Calculated properties

- Hf3ZrP4 (space group P3m1): DFT (PBEsol) volume of the unit cell 142.0 Å³, number of formula units Z 1, volume per atom 17.75 Å³
- Na2Co(SeO4)2·2H2O (space group P-1): r2SCAN+U volume of the unit cell 204.6 Å³, number of atoms in the cell 19
- HfV2NbN4 (space group P-6m2): DFT (PBE) volume of the unit cell 79.80 Å³, number of formula units Z 1
- cubic cesium platinum gold oxide (Cs2PtAuO6) (space group Fm-3m, cubic): PW91 volume of the unit cell 623.3 Å³, number of formula units Z 4
- Chevrel-phase NaMo6Se8: PET-MAD-S 1.6 (machine-learned potential) volume of the unit cell (hexagonal axes) 964.5 Å³, number of formula units Z 3
- Ca2EuNi6Zn9 (space group P6/mmm): PBE+U volume of the unit cell (Z = 1) 289.8 Å³
- orthorhombic SrCaSc2Sb2O2 (space group Pmm2, orthorhombic): N12 volume of the unit cell 189.1 Å³, number of formula units Z 1
- GeSi9C4 (space group Cm): DFT (r2SCAN) volume of the unit cell (28 atoms) 397.5 Å³
- PtCoGeSi (space group P21/m): PET-OMat-S (machine-learned potential) volume of the unit cell 114.4 Å³, number of atoms in the cell 8, volume per atom 14.30 Å³
- orthorhombic Ga4NP3 (space group Amm2, orthorhombic): PET-MAD-S 1.6 (machine-learned potential) volume of the unit cell (Z = 2) 285.3 Å³, volume per atom 17.83 Å³
- trigonal hafnium zirconium vanadium nitride (HfZr2VN4) (space group P3m1, trigonal): PET-OMat-S (machine-learned potential) volume of the unit cell 89.20 Å³, number of atoms in the cell 8
- MgBeS2 (space group Pna21): r2SCAN+rVV10 volume of the unit cell (Z = 4) 289.0 Å³